Calculated properties

We ran DFT (r2SCAN) on an Al substitutional on Zr adjacent to a La substitutional on Hf in HfZrO4 [Pc] (an ordered alloy) and found that its binding energy Eb (Al_Zr (q = -1) + La_Hf (q = -1) -> (Al_Zr-La_Hf) (q = -2), energy cost of separating the pair) is 0.14 eV.

When K2MoS4 [Pnma] is calculated with r2SCAN+rVV10, the me* along b is 0.62 m_0, the electron effective mass along c is 1.4 m_0 and the electron effective mass along the a axis is 1.8 m_0.

We ran DFT (r2SCAN) on a (103) slab of Sr2Cu2ZnO2S2 [I4/mmm] (terminated by half a layer of ZnO over Sr) and found that its energy of the lowest unoccupied surface state below the CBM is 0.16 eV and its scalar surface stress ½ Tr f (positive if tensile) is 1.5 N/m.

We ran DFT (r2SCAN) on CaMg5Bi3 [P63/mmc] and found that its calculated band-gap energy is 0.00 eV.

When Y4AuPTe2 [P2/m] is calculated with r2SCAN+rVV10, the free-carrier plasma frequency is 2.53 eV, the r.m.s. Fermi speed is 3.28 ×10⁵ m/s, the interconnect figure of merit ρλ is 27.1 ×10⁻¹⁶ Ω m², the minimum unscreened plasma frequency is 2.38 eV, the plasma frequency along the direction where it is highest is 2.77 eV and the ρ × λ (best axis) is 23.4 ×10⁻¹⁶ Ω m².

We ran DFT (r2SCAN) on L12 TiPd3 and found that its density is 10.33 g/cm3, its energy relative to competing phases is 9 meV/atom, its cohesive energy of the solid is 4.90 eV per atom and its electronic DOS g(EF) is 0.30 per eV per atom.

We ran r2SCAN+rVV10 on CsNpS2 [P63/mmc] and found that its net magnetization is 1.00 Bohr magnetons per atom.

When CrV5O12 [C2] is calculated with r2SCAN + SOC, the MCA constant is 0.057 MJ/m³, the magnetic anisotropy energy (MAE) is 0.021 meV per magnetic atom and the μ₀M_spin is 0.35 T.

We ran DFT (r2SCAN) on Ba3HfF10 [Cmcm] and found that its r2SCAN Eg w/o SOC is 7.41 eV.

We ran r2SCAN+rVV10 on Na2LiPuCl6 [R3] and found that its energy above hull (E_hull) is 47 meV/atom, its cohesive energy of the solid is 3.79 eV per atom, its density is 3.43 g/cm3 and its spin-orbit-corrected formation energy per atom is -2.232 eV per atom.

We ran r2SCAN+rVV10 on Sn3SeS2 [P-3m1] (remark: metallic, and in good metals electrons carry most of the heat) and found that its ratio of bulk to shear moduli (K/G) is 1.77, its P-wave velocity VP is 4.32 km s⁻¹, its speed of sound (transverse waves) is 2.46 km s⁻¹, its mean sound speed is 2.73 km s⁻¹, its θ_Debye is 278 K and its lower limit of lattice thermal conductivity is 0.60 W/m-K.

When Ca4Ni5Te3O18 [C2/c] is calculated with r2SCAN+U, the calculated band-gap energy is 2.61 eV.

We ran rev-vdW-DF2 on a 2D sheet of Sn2S2SeTe [Pm] (1 layer) and found that its electronic DOS in a window of about ±0.2 eV centered on the Fermi energy is 0.232 states/eV per atom.

When a (101) slab of Zr4NbC5 [I4/mmm] (terminated by half a layer of Zr over C, Zr, C and Nb) is calculated with DFT (r2SCAN), the work function φ is 3.22 eV.

When Ag2Cu2TeO6 [C2/m] is calculated with r2SCAN shifted to the HSE06 gap, the 589 nm refractive index for polarization 25° off the c-axis is 2.16, the refractive index at 589 nm in a direction 31° from the a axis is 2.25 and the index of refraction along b at a wavelength of 589 nm is 2.51.

We ran DFT (r2SCAN) on CuInS2 [Pnma] and found that its electric field gradient Vzz at Cu is -5.96 ×10²¹ V/m², its asymmetry parameter η of the Cu EFG tensor is 0.19, its size of the Cu NMR quadrupolar coupling CQ is 31.7 MHz, its highest zero-field quadrupole resonance frequency of the Cu nuclei is 16.0 MHz, its electric field gradient Vzz at In is 2.08 ×10²¹ V/m² and its asymmetry parameter η of the In EFG tensor is 0.81.